DFT results

Crystal; Symmetry; Functional; Fraction of the positive contribution to thermal expansion canceled by modes with negative Grüneisen parameters at room temperature (r2SCAN) [%]; Mean linear thermal expansion coefficient at room temperature within the full quasi-harmonic approximation (r2SCAN) [ppm/K]
cubic CrSrO₃; -; r²SCAN; 0.00; 12.1
Ta₂Ca₄O₉; #165; r²SCAN; 1; 8.3
Rh₆SrB₄; #191; r²SCAN; 0.00; 8.2
CrZrV2O6; Ibca; r²SCAN; 10; 6.3